First-principles data

cubic CaYAgAl in F-43m, no. 216 / r²SCAN / colour CIELAB (L*) 72 / colour CIELAB (a*) 2 / colour CIELAB (b*) -3 / colour CIELAB (C*) 3
Ta3Mo2Pt in P4/mmm / r²SCAN / colour CIELAB (L*) 84 / colour CIELAB (a*) -1 / colour CIELAB (b*) 6 / colour CIELAB (C*) 6
Hf6AlSn in P4/mmm / r²SCAN / colour CIELAB (L*) 80 / colour CIELAB (a*) 2 / colour CIELAB (b*) 3 / colour CIELAB (C*) 3
monoclinic Ag2ScSn3Se6 in C2/m, no. 12 / r²SCAN / colour CIELAB (L*) 71 / colour CIELAB (a*) 0.00 / colour CIELAB (b*) -3 / colour CIELAB (C*) 4
rhombohedral Ba2PdAuAl6 in R-3m, no. 166 / r²SCAN / colour CIELAB (L*) 79 / colour CIELAB (a*) 2 / colour CIELAB (b*) 0.00 / colour CIELAB (C*) 2
tetragonal MgHfPd in P4/nmm, no. 129 / r²SCAN / colour CIELAB (L*) 79 / colour CIELAB (a*) -2 / colour CIELAB (b*) -3 / colour CIELAB (C*) 3
tetragonal La2Rh3CuAs4 in P-4m2, no. 115 / r²SCAN / colour CIELAB (L*) 68 / colour CIELAB (a*) 2 / colour CIELAB (b*) -3 / colour CIELAB (C*) 3
Pt7ZnBi2P2 in I4/mmm / r²SCAN / colour CIELAB (L*) 84 / colour CIELAB (a*) -1 / colour CIELAB (b*) 1 / colour CIELAB (C*) 2
Ti3Zn4Ga2 in C2/m / r²SCAN / colour CIELAB (L*) 72 / colour CIELAB (a*) 4 / colour CIELAB (b*) 4 / colour CIELAB (C*) 6
La2Pt2Ga in C2/c / r²SCAN / colour CIELAB (L*) 78 / colour CIELAB (a*) 2 / colour CIELAB (b*) 10 / colour CIELAB (C*) 10
orthorhombic WNi2Rh in Pnma, no. 62 / r²SCAN / colour CIELAB (L*) 83 / colour CIELAB (a*) 0.00 / colour CIELAB (b*) -2 / colour CIELAB (C*) 2
monoclinic Y2ZrTe4 in C2/m, no. 12 / r2SCAN+rVV10 / colour CIELAB (L*) 62 / colour CIELAB (a*) 3 / colour CIELAB (b*) -3 / colour CIELAB (C*) 4
monoclinic Mg3Pd2Sn2 in C2/m, no. 12 / r²SCAN / colour CIELAB (L*) 81 / colour CIELAB (a*) 1 / colour CIELAB (b*) -1 / colour CIELAB (C*) 1
rhombohedral CsPd2Hg in R-3m, no. 166 / r²SCAN / colour CIELAB (L*) 71 / colour CIELAB (a*) 1 / colour CIELAB (b*) 1 / colour CIELAB (C*) 2
La2Cu4AgGa3 in P-4m2 / r²SCAN / colour CIELAB (L*) 80 / colour CIELAB (a*) 4 / colour CIELAB (b*) 7 / colour CIELAB (C*) 9
TlAg2InSe4 in I-4 / r2SCAN+rVV10 / colour CIELAB (L*) 56 / colour CIELAB (a*) 4 / colour CIELAB (b*) -4 / colour CIELAB (C*) 6
cubic gadolinium nitride in Fm-3m, no. 225 / r²SCAN / colour CIELAB (L*) 59 / colour CIELAB (a*) 0.00 / colour CIELAB (b*) 2 / colour CIELAB (C*) 2
BaCa2Ga2Al3 in P63/mmc / r²SCAN / colour CIELAB (L*) 79 / colour CIELAB (a*) -2 / colour CIELAB (b*) 3 / colour CIELAB (C*) 3
orthorhombic CuAuGa2 in Imm2, no. 44 / r²SCAN / colour CIELAB (L*) 86 / colour CIELAB (a*) -1 / colour CIELAB (b*) -3 / colour CIELAB (C*) 3
tetragonal Sc5AgAl4 in P4/mmm, no. 123 / r²SCAN / colour CIELAB (L*) 81 / colour CIELAB (a*) 0.00 / colour CIELAB (b*) 3 / colour CIELAB (C*) 3
orthorhombic TiNiSi in Pnma, no. 62 / r²SCAN / colour CIELAB (L*) 78 / colour CIELAB (a*) -1 / colour CIELAB (b*) 2 / colour CIELAB (C*) 2
monoclinic Hf2NbZn2 in C2/m, no. 12 / r²SCAN / colour CIELAB (L*) 78 / colour CIELAB (a*) 1 / colour CIELAB (b*) 3 / colour CIELAB (C*) 3
tetragonal Ba2Pt4CuAs3 in P-4m2, no. 115 / r²SCAN / colour CIELAB (L*) 74 / colour CIELAB (a*) -4 / colour CIELAB (b*) 7 / colour CIELAB (C*) 8
Sr2Ca6Pt in Fm-3m / r²SCAN / colour CIELAB (L*) 86 / colour CIELAB (a*) -3 / colour CIELAB (b*) 9 / colour CIELAB (C*) 9